Computed values

With r2SCAN+U, we obtain for NiBi2GeO6 (R3) a distance to the convex hull of 66 meV atom⁻¹, a volumetric mass density of 8.92 g/cm^3 and an energy of formation including the spin-orbit interaction of -1.396 eV per atom.

With r2SCAN+rVV10, we obtain for PtTl2Cl6 (Fm-3m) a distance to the convex hull of 0.0 meV atom⁻¹, a cohesive energy per atom of 3.12 eV per atom, a volumetric mass density of 5.95 g/cm^3 and an energy of formation including the spin-orbit interaction of -1.004 eV per atom. Measurements on it find a density of 5.76 g/cm³ (290 K).